[r2SCAN+rVV10] Hg2CdTe3 (space group Cc): conventional cell volume = 832.6 Å³, number of atoms in the cell = 24, volume per atom = 34.69 Å³
[PET-OMat-S (machine-learned potential)] GaAlNAs (space group Pmm2): conventional cell volume = 66.29 Å³, number of atoms in the cell = 4
[PET-OMat-S (machine-learned potential)] Al2AsSb (space group P3m1): conventional cell volume = 214.4 Å³, number of formula units Z = 2
[PET-OMat-S (machine-learned potential)] double perovskite Ca2MnWO6: conventional cell volume = 251.2 Å³, number of atoms in the cell = 20, volume per atom = 12.56 Å³
[PBE] NbCrN2 (space group P3m1): conventional cell volume = 47.88 Å³, number of formula units Z = 1
[PBE] α-Sn (space group Fd-3m): conventional cell volume = 292.1 Å³, number of atoms in the cell = 8
[r2SCAN+rVV10] BiSn2S2Br3 (space group Cmc2_1): conventional cell volume (32 atoms) = 913.6 Å³
[PET-OMat-S (machine-learned potential)] ZrHfGe2Si2 (space group C2): conventional cell volume (12 atoms) = 207.9 Å³, volume per atom = 17.32 Å³
[PW91] Ba3SrTaNbO9 (space group P3m1): conventional cell volume = 240.7 Å³, number of formula units Z = 1
[r2SCAN] V2Pd2GeSi (space group Pmc21): conventional cell volume = 173.4 Å³, number of formula units Z = 2
[SOGGA11] CoGe2 (space group Fm-3m): conventional cell volume = 185.4 Å³, number of atoms in the cell = 12
[r2SCAN] LiAlMo2O8 (space group P2): conventional cell volume (12 atoms) = 122.3 Å³
[PBEsol] Mg2Zr (space group P-3m1): conventional cell volume = 134.9 Å³, number of formula units Z = 2
[r2SCAN] zinc-blende InSb (space group F-43m): conventional cell volume = 282.0 Å³, number of atoms in the cell = 8
[PBEsol] Sb2Te3 (space group Immm): conventional cell volume (Z = 4) = 612.0 Å³
[r2SCAN] OsIrAl2 (space group Fm-3m): conventional cell volume = 214.1 Å³, number of formula units Z = 4
[BEEF-vdW] Zr6GaSb2 (space group P-62m): conventional cell volume (9 atoms) = 199.5 Å³, volume per atom = 22.17 Å³
[r2SCAN] BiMg2O4 (space group Fd-3m): conventional cell volume = 689.9 Å³, number of atoms in the cell = 56
[PW91] SnGe (space group P6_3mc): conventional cell volume = 118.9 Å³, number of formula units Z = 2
[optB88-vdW] Li2SiSSe2 (space group Cmc2_1): conventional cell volume (24 atoms) = 527.1 Å³, volume per atom = 21.96 Å³
[PET-OMat-S (machine-learned potential)] LaPdIn2Si (space group Imm2): conventional cell volume (10 atoms) = 225.7 Å³
[r2SCAN+rVV10] AuTaO4 (space group P2_1/c): conventional cell volume = 138.8 Å³, number of formula units Z = 2
[SevenNet-l3i5+D3(BJ) (machine-learned potential)] InGaP2 (space group P3m1): conventional cell volume = 91.11 Å³, number of formula units Z = 1
[r2SCAN] ZrCoSb (space group P6_3mc): conventional cell volume = 108.8 Å³, number of atoms in the cell = 6